First-principles data

| Crystal | Space group | Theory | Density of states at the Fermi level with spin-orbit coupling [per eV per atom] | Atomization energy per atom with SOC [eV per atom] |
|---|---|---|---|---|
| MnVTa | Cmcm | DFT-r2SCAN | 0.47 | 5.23 |